1. RhZn4 [I4/m, tetragonal]: DFT-r2SCAN volume-specific absorption cross-section σ_abs/V of a small sphere in H₂O (400–700 nm) 15 μm²/μm³, volume-specific absorption cross-section σ_abs/V of a small sphere in H₂O (700–1350 nm) 5.6 μm²/μm³
2. BKLi2P2 [I4/mmm, tetragonal]: DFT-PBEsol lowest optical-branch frequency at the BZ center (negative for an imaginary mode) 78.55 cm-1, mean high-frequency relative permittivity 5.963, orientationally averaged refractive index in the long-wavelength limit 2.442
3. Cu4Mg3Y2 [C2/m, monoclinic]: DFT-r2SCAN imaginary dielectric function ε_2 (interband only) at 3 eV 8.8, imaginary dielectric function ε_2 (interband only) at 5 eV 5.1
4. Ge2La3Si2 [C2/m, monoclinic]: DFT-r2SCAN average Bader charge of La 1.37 e, average Bader charge of Ge -1.32 e, average Bader charge of Si -0.74 e